First-principles data

## Ba2NiCuP2 (P-6m2)
r²SCAN results
plasma frequency: 3.07 eV
rms Fermi velocity: 5.33 ×10⁵ m/s
resistivity times mean free path: 29.2 ×10⁻¹⁶ Ω m²
lowest plasma frequency: 0.26 eV
highest plasma frequency: 3.76 eV
resistivity times mean free path along best axis: 19.6 ×10⁻¹⁶ Ω m²

## PdVSe4 (C2/m)
r2SCAN+rVV10 results
plasma frequency: 2.04 eV
rms Fermi velocity: 2.99 ×10⁵ m/s
resistivity times mean free path: 37.9 ×10⁻¹⁶ Ω m²
lowest plasma frequency: 1.38 eV
highest plasma frequency: 2.45 eV
resistivity times mean free path along best axis: 25.3 ×10⁻¹⁶ Ω m²

## MgZn2Ga5 (Immm)
r²SCAN results
plasma frequency: 6.56 eV
rms Fermi velocity: 10.2 ×10⁵ m/s
resistivity times mean free path: 12.4 ×10⁻¹⁶ Ω m²
lowest plasma frequency: 5.97 eV
highest plasma frequency: 7.09 eV
resistivity times mean free path along best axis: 11.4 ×10⁻¹⁶ Ω m²

## tetragonal In5Ga2 (P4/mbm, tetragonal)
r²SCAN results
plasma frequency: 7.55 eV
rms Fermi velocity: 11.0 ×10⁵ m/s
resistivity times mean free path: 10.0 ×10⁻¹⁶ Ω m²
lowest plasma frequency: 7.38 eV
highest plasma frequency: 7.64 eV
resistivity times mean free path along best axis: 9.98 ×10⁻¹⁶ Ω m²

## orthorhombic Rh2Cd5 (Pbam, orthorhombic)
r²SCAN results
plasma frequency: 3.93 eV
rms Fermi velocity: 5.26 ×10⁵ m/s
resistivity times mean free path: 19.4 ×10⁻¹⁶ Ω m²
lowest plasma frequency: 2.42 eV
highest plasma frequency: 5.53 eV
resistivity times mean free path along best axis: 11.1 ×10⁻¹⁶ Ω m²

## monoclinic Sn2P3O10 (P21/m, monoclinic)
r²SCAN results
plasma frequency: 1.26 eV
rms Fermi velocity: 2.69 ×10⁵ m/s
resistivity times mean free path: 86.7 ×10⁻¹⁶ Ω m²
lowest plasma frequency: 0.09 eV
highest plasma frequency: 2.16 eV
resistivity times mean free path along best axis: 29.7 ×10⁻¹⁶ Ω m²

## SrYCu2 (Amm2)
r²SCAN results
plasma frequency: 3.43 eV
rms Fermi velocity: 3.93 ×10⁵ m/s
resistivity times mean free path: 17.8 ×10⁻¹⁶ Ω m²
lowest plasma frequency: 3.21 eV
highest plasma frequency: 3.70 eV
resistivity times mean free path along best axis: 16.3 ×10⁻¹⁶ Ω m²

## Hg2TaF6 (Cmmm)
r2SCAN+rVV10 results
plasma frequency: 3.40 eV
rms Fermi velocity: 12.6 ×10⁵ m/s
resistivity times mean free path: 53.6 ×10⁻¹⁶ Ω m²
lowest plasma frequency: 0.27 eV
highest plasma frequency: 5.87 eV
resistivity times mean free path along best axis: 17.9 ×10⁻¹⁶ Ω m²